Calculated properties

Within r2SCAN shifted to the HSE06 gap with spin–orbit coupling, Bi$_{6}$PuO$_{12}$ (R$\bar{3}$) is found to have a static refractive index n(0) of 2.28, an electronic dielectric constant of 5.18, a 589 nm refractive index of 2.35, a double refraction at long wavelengths of 0.058, a Δn at 589 nm of 0.069 and a reciprocal dispersive power of 22.
Tl$_{2}$B$_{12}$H$_{12}$ (Fm$\bar{3}$) was studied in r2SCAN shifted to the HSE06 gap, where its static refractive index n(0) equals 1.87, its electronic dielectric constant equals 3.49, its 589 nm refractive index equals 1.91, its reciprocal dispersive power equals 30, its direct absorption edge (α = 1 μm⁻¹) equals 5.85 eV and its calculated absorption threshold measured from the band-gap energy equals 0.52 eV.
CeMo2SbO9 (C2/c) was studied in r2SCAN+U shifted to the HSE06 gap, where its static refractive index n(0) equals 1.95, its electronic dielectric constant equals 3.82, its 589 nm refractive index equals 2.01, its double refraction at long wavelengths equals 0.026, its Δn at 589 nm equals 0.032 and its reciprocal dispersive power equals 22.
Within r2SCAN+U+rVV10 shifted to the HSE06 gap, CsRb$_{2}$Mn$_{3}$Cl$_{9}$ (R$\bar{3}$m) is found to have a static refractive index n(0) of 1.74, an electronic dielectric constant of 3.01, a 589 nm refractive index of 1.76, a double refraction at long wavelengths of 0.014, a Δn at 589 nm of 0.015 and a reciprocal dispersive power of 42.
Cs$_{3}$RbAu$_{2}$H$_{6}$ (P$\bar{3}$m1) was studied in r2SCAN+rVV10 shifted to the HSE06 gap, where its static refractive index n(0) equals 1.91, its electronic dielectric constant equals 3.63, its 589 nm refractive index equals 2.00, its double refraction at long wavelengths equals 0.099, its Δn at 589 nm equals 0.127 and its reciprocal dispersive power equals 12.
Within r2SCAN shifted to the HSE06 gap, Na$_{2}$CuP$_{4}$O$_{12}$ (C2/c) is found to have a static refractive index n(0) of 1.53, an electronic dielectric constant of 2.34, a 589 nm refractive index of 1.54, a double refraction at long wavelengths of 0.047, a Δn at 589 nm of 0.052 and a reciprocal dispersive power of 76.
Within r2SCAN+rVV10 shifted to the HSE06 gap, KTl$_{2}$NpBr$_{8}$ (C2/m) is found to have a static refractive index n(0) of 2.12, an electronic dielectric constant of 4.49, a 589 nm refractive index of 2.12, a double refraction at long wavelengths of 0.133, a Δn at 589 nm of 0.138 and a direct absorption edge (α = 1 μm⁻¹) of 1.29 eV.
Within r2SCAN shifted to the HSE06 gap, Rb2K3InPb8 (R-3m) is found to have a static refractive index n(0) of 5.94, an electronic dielectric constant of 35.2, a 589 nm refractive index of 2.41, a double refraction at long wavelengths of 2.042, a Δn at 589 nm of 1.397 and a direct absorption edge (α = 1 μm⁻¹) of 0.36 eV.
Within r2SCAN+rVV10 shifted to the HSE06 gap, NaGaP$_{2}$Se$_{6}$ (P$\bar{3}$1c) is found to have a static refractive index n(0) of 2.70, an electronic dielectric constant of 7.29, a 589 nm refractive index of 3.00, a double refraction at long wavelengths of 0.407, a Δn at 589 nm of 0.593 and a direct absorption edge (α = 1 μm⁻¹) of 2.35 eV.
C$_{8}$H$_{14}$CuN$_{4}$O$_{8}$ (P2$_{1}$/c) was studied in r2SCAN+rVV10 shifted to the HSE06 gap, where its static refractive index n(0) equals 1.62, its electronic dielectric constant equals 2.64, its 589 nm refractive index equals 1.64, its double refraction at long wavelengths equals 0.265, its Δn at 589 nm equals 0.280 and its reciprocal dispersive power equals 49.
CaPb2TeO6 (P21/c) was studied in r2SCAN shifted to the HSE06 gap, where its static refractive index n(0) equals 2.15, its electronic dielectric constant equals 4.64, its 589 nm refractive index equals 2.22, its double refraction at long wavelengths equals 0.042, its Δn at 589 nm equals 0.049 and its reciprocal dispersive power equals 24.
Within r2SCAN+rVV10 shifted to the HSE06 gap, Cs$_{2}$PbCl$_{6}$ (Fm$\bar{3}$m) is found to have a static refractive index n(0) of 1.85, an electronic dielectric constant of 3.41, a 589 nm refractive index of 1.93, a direct absorption edge (α = 1 μm⁻¹) of 2.74 eV, a calculated absorption threshold measured from the band-gap energy of 0.31 eV and a direct absorption edge (α = 10 μm⁻¹) of 3.39 eV.
CaLa$_{2}$Te$_{4}$ (I$\bar{4}$2d) was studied in r2SCAN shifted to the HSE06 gap with spin–orbit coupling, where its static refractive index n(0) equals 3.07, its electronic dielectric constant equals 9.41, its 589 nm refractive index equals 3.75, its double refraction at long wavelengths equals 0.033, its Δn at 589 nm equals 0.051 and its direct absorption edge (α = 1 μm⁻¹) equals 1.85 eV.
GaS$_{2}$ (P$\bar{1}$) was studied in r2SCAN+rVV10 shifted to the HSE06 gap, where its static refractive index n(0) equals 2.34, its electronic dielectric constant equals 5.46, its 589 nm refractive index equals 2.46, its double refraction at long wavelengths equals 0.249, its Δn at 589 nm equals 0.242 and its direct absorption edge (α = 1 μm⁻¹) equals 2.43 eV.
Within r2SCAN+rVV10 shifted to the HSE06 gap, Ba$_{2}$SrI$_{6}$ (P$\bar{6}$2m) is found to have a static refractive index n(0) of 2.07, an electronic dielectric constant of 4.29, a 589 nm refractive index of 2.14, a double refraction at long wavelengths of 0.034, a Δn at 589 nm of 0.040 and a reciprocal dispersive power of 22.
Within r2SCAN shifted to the HSE06 gap, orthorhombic CuTa$_{2}$O$_{6}$ is found to have a static refractive index n(0) of 2.14, an electronic dielectric constant of 4.60, a 589 nm refractive index of 2.20, a double refraction at long wavelengths of 0.108, a Δn at 589 nm of 0.119 and a reciprocal dispersive power of 27.
Within r2SCAN shifted to the HSE06 gap, TlCuHfSeS$_{2}$ (Cmcm) is found to have a static refractive index n(0) of 2.91, an electronic dielectric constant of 8.46, a 589 nm refractive index of 3.31, a double refraction at long wavelengths of 0.243, a Δn at 589 nm of 0.417 and a direct absorption edge (α = 1 μm⁻¹) of 1.57 eV.
AgAuV$_{2}$S$_{4}$ (P$\bar{3}$m1) was studied in r2SCAN shifted to the HSE06 gap, where its static refractive index n(0) equals 4.82, its electronic dielectric constant equals 23.2, its 589 nm refractive index equals 3.23, its double refraction at long wavelengths equals 0.969, its Δn at 589 nm equals 0.312 and its direct absorption edge (α = 1 μm⁻¹) equals 0.25 eV.
Ruddlesden–Popper Cs$_{3}$Cd$_{2}$Cl$_{7}$ was studied in r2SCAN+rVV10 shifted to the HSE06 gap, where its static refractive index n(0) equals 1.74, its electronic dielectric constant equals 3.01, its 589 nm refractive index equals 1.76, its double refraction at long wavelengths equals 0.005, its Δn at 589 nm equals 0.005 and its reciprocal dispersive power equals 36.
Within r2SCAN+rVV10 shifted to the HSE06 gap, CaHCl$_{3}$ (P2$_{1}$/c) is found to have a static refractive index n(0) of 1.74, an electronic dielectric constant of 3.04, a 589 nm refractive index of 1.77, a double refraction at long wavelengths of 0.175, a Δn at 589 nm of 0.186 and a reciprocal dispersive power of 46.
Within r2SCAN shifted to the HSE06 gap, NaTaS$_{3}$ (C2/c) is found to have a static refractive index n(0) of 2.72, an electronic dielectric constant of 7.37, a 589 nm refractive index of 3.34, a double refraction at long wavelengths of 0.356, a Δn at 589 nm of 0.897 and a direct absorption edge (α = 1 μm⁻¹) of 2.25 eV.
CsKSn$_{2}$Bi$_{2}$ (P3m1) was studied in r2SCAN shifted to the HSE06 gap with spin–orbit coupling, where its static refractive index n(0) equals 4.25, its electronic dielectric constant equals 18.1, its 589 nm refractive index equals 3.74, its double refraction at long wavelengths equals 0.891, its Δn at 589 nm equals 0.927 and its direct absorption edge (α = 1 μm⁻¹) equals 0.26 eV.
Sr$_{3}$BCNCl$_{2}$ (Pnma) was studied in r2SCAN shifted to the HSE06 gap, where its static refractive index n(0) equals 2.01, its electronic dielectric constant equals 4.02, its 589 nm refractive index equals 2.11, its double refraction at long wavelengths equals 0.191, its Δn at 589 nm equals 0.273 and its direct absorption edge (α = 1 μm⁻¹) equals 2.93 eV.
Within r2SCAN+rVV10 shifted to the HSE06 gap, NpH3CPO5 (P-1) is found to have a static refractive index n(0) of 1.66, an electronic dielectric constant of 2.77, a 589 nm refractive index of 1.69, a double refraction at long wavelengths of 0.117, a Δn at 589 nm of 0.111 and a reciprocal dispersive power of 44.
RbK2CoH6 (Fm-3m, no. 225) was studied in r2SCAN shifted to the HSE06 gap, where its static refractive index n(0) equals 1.71, its electronic dielectric constant equals 2.93, its 589 nm refractive index equals 1.74, its reciprocal dispersive power equals 33, its direct absorption edge (α = 1 μm⁻¹) equals 5.29 eV and its calculated absorption threshold measured from the band-gap energy equals 0.71 eV.
Within r2SCAN+rVV10 shifted to the HSE06 gap, CrSeS (P$\bar{3}$m1) is found to have a static refractive index n(0) of 4.52, an electronic dielectric constant of 20.4, a 589 nm refractive index of 4.27, a double refraction at long wavelengths of 1.991, a Δn at 589 nm of 1.440 and a direct absorption edge (α = 1 μm⁻¹) of 0.76 eV.
Within r2SCAN shifted to the HSE06 gap, La$_{5}$Si$_{2}$BO$_{13}$ (Pm) is found to have a static refractive index n(0) of 1.87, an electronic dielectric constant of 3.51, a 589 nm refractive index of 1.90, a double refraction at long wavelengths of 0.009, a Δn at 589 nm of 0.009 and a reciprocal dispersive power of 51.
Within r2SCAN shifted to the HSE06 gap, Na$_{2}$Cr$_{3}$NbSe$_{8}$ (P2/m) is found to have a static refractive index n(0) of 3.58, an electronic dielectric constant of 12.8, a 589 nm refractive index of 2.97, a double refraction at long wavelengths of 1.425, a Δn at 589 nm of 0.219 and a direct absorption edge (α = 1 μm⁻¹) of 0.65 eV.
KMnInF$_{6}$ (P$\bar{3}$1c) was studied in r2SCAN+U shifted to the HSE06 gap, where its static refractive index n(0) equals 1.41, its electronic dielectric constant equals 1.99, its 589 nm refractive index equals 1.42, its double refraction at long wavelengths equals 0.021, its Δn at 589 nm equals 0.023 and its reciprocal dispersive power equals 75.
Within r2SCAN+rVV10 shifted to the HSE06 gap, PbBiO$_{2}$F (P3m1) is found to have a static refractive index n(0) of 2.25, an electronic dielectric constant of 5.08, a 589 nm refractive index of 2.34, a double refraction at long wavelengths of 0.019, a Δn at 589 nm of 0.022 and a reciprocal dispersive power of 18.
Within r2SCAN+U shifted to the HSE06 gap, SrMo(BO$_{3}$)$_{2}$ (R$\bar{3}$) is found to have a static refractive index n(0) of 1.91, an electronic dielectric constant of 3.65, a 589 nm refractive index of 2.18, a double refraction at long wavelengths of 0.120, a Δn at 589 nm of 0.217 and a direct absorption edge (α = 1 μm⁻¹) of 2.08 eV.
Within r2SCAN+U shifted to the HSE06 gap, Sr2YMoO6 (C2/m) is found to have a static refractive index n(0) of 2.14, an electronic dielectric constant of 4.56, a 589 nm refractive index of 2.22, a double refraction at long wavelengths of 0.076, a Δn at 589 nm of 0.078 and a direct absorption edge (α = 1 μm⁻¹) of 3.24 eV.